r2SCAN+rVV10 gives RbNaTiO3 (No. 15) a total spin moment of 0.00 μB per formula unit. HSE06 hybrid DFT gives Cs2Mg2(SO4)3 (No. 198) a total spin moment of 0.00 μB per formula unit. r2SCAN meta-GGA gives Ni2GaS3 (No. 62) a total spin moment of 0.00 μB per formula unit. r2SCAN+U predicts that Ba2CaCu2MoO8 (No. 123) has a total spin moment of 0.03 μB per formula unit. HSEsol predicts that LiCd2AlS4 (No. 111) has a total spin moment of 0.00 μB per formula unit. DFT-LDA gives Y2CoAg (P4/mmm) a total spin moment of 0.20 μB per formula unit. HSE06 hybrid DFT predicts that Cu2B2O5 (No. 2) has a total spin moment of 0.00 μB per formula unit. r2SCAN meta-GGA predicts that HfV2S4Se2 (No. 164) (remark: another spin order may be lower) has a total spin moment of 2.08 μB per formula unit. r2SCAN meta-GGA predicts that NiGaO3 (P63/mmc) (remark: another spin order may be lower) has a total spin moment of 1.0 μB per formula unit. r2SCAN+rVV10 predicts that K4Mg2OsTaO6F6 (No. 156) has a total spin moment of 0.00 μB per formula unit. r2SCAN meta-GGA gives Mn2CoPd8 (No. 12) (remark: another spin order may be lower) a total spin moment of 12.40 μB per formula unit. HSEsol predicts that BaAuAs (No. 194) has a total spin moment of 0.00 μB per formula unit. r2SCAN+U predicts that CuGeO3 (No. 57) has a total spin moment of 0.00 μB per formula unit. r2SCAN+rVV10 gives BiInGe2Te6 (R3) a total spin moment of 0.00 μB per formula unit. r2SCAN+rVV10 gives Ce2BiI2 (No. 166) a total spin moment of 0.00 μB per formula unit. r2SCAN+U gives NiRuAsO6 (No. 149) a total spin moment of 0.00 μB per formula unit.